Simulation summary

compound, space group, case, theory, remark, result
In2Au5Ca, Immm, -, r2SCAN meta-GGA, -, states at the Fermi level 0.31 per eV per atom
ordered Cs0.5K0.5MgSb0.25As0.75, I4mm, -, r2SCAN meta-GGA, -, calculated smallest direct gap 1.516 eV
ZnEuSrTe3, Cmcm, -, r²SCAN+rVV10, -, net moment 1.2 μB per atom
Ba2PtZn3, Fmmm, -, r2SCAN meta-GGA, "metallic, and in good metals electrons carry most of the heat", bulk over shear modulus 3.37; longitudinal sound speed 2.88 km/s; transverse sound speed 1.33 km/s; mean sound speed 1.49 km/s; Debye temperature 148 K; minimum lattice thermal conductivity 0.34 W/(m K)
Ag2Ir2La5, Cmce, iridium-193 Mössbauer spectra, r2SCAN meta-GGA, -, isomer shift against Ir metal (Ir) 2.53 mm/s
Pb4BaSe5, Immm, -, PET-MAD-S 1.6 (machine-learned potential), -, volume 31 Å³ per atom
orthorhombic Ga(001)/cubic Rh2P(111), -, -, r²SCAN+rVV10, -, work of separation 2.41 J/m²; shortest distance across 2.48 Å; contact potential -0.448 eV
TcK2I2Br4, C2/m, -, r²SCAN+rVV10 shifted to the HSE06 gap, -, calculated onset above band gap 0.06 eV; onset of direct absorption at 10 per μm 2.48 eV; direct absorption at 589 nm 0.00 per μm; efficiency of an ideal solar cell 0.5 μm thick by direct absorption 14.2 %